DFT results

The (100) surface of LaIr2GeP (space group P4/nmm) (6.2 Å film) was studied in HSE06 (remark: doubtful: it includes the strain energy of another functional's geometry), where its surface energy equals 1.3 J/m2.
A (011)-oriented surface of Zn2Re2O9 (zinc rhenium oxide) (space group No. 12) was studied in r2SCAN, where its surface energy equals 0.2 J/m2.
The (10-10) surface of MoCl3 (space group P63/mcm) was studied in r2SCAN+U+rVV10, where its surface energy equals 0.1 J/m2.
Within r2SCAN, a (100)-oriented surface of BaTi2Te4 (barium titanium telluride) (space group No. 12) is found to have a surface energy of 0.4 J/m2.
Within r2SCAN+rVV10, the (11-20) surface of CaTiO3 (space group R-3) is found to have a surface energy of 1.1 J/m2.
A (10-10)-oriented surface of Sc6RuGe2 (scandium ruthenium germanide) (space group No. 189) (12.5 Å thick layer) was studied in PET-MAD-S 1.6 (machine-learned potential), where its surface energy equals 1.2 J/m2.
Within r2SCAN, intermetallic Mg4Ag3(103) surface (space group No. 139) (outermost layer Ag, subsurface Mg, Mg, Ag and Mg) is found to have a surface energy of 1.1 J/m2.
Within r2SCAN, Li6Hg3Al4SiS14(21-30) surface (space group No. 143) is found to have a surface energy of 0.4 J/m2.